At the r2SCAN+rVV10 level, the interface between Pd(111) and Al-terminated 211 MAX-structured V2AlC(0001) (remark: this method failed its lab check) shows a work of separation of 4.96 J/m², a work of adhesion (at most twice the metal's surface energy) of 3.78 J/m² and a contact angle of 0 degrees.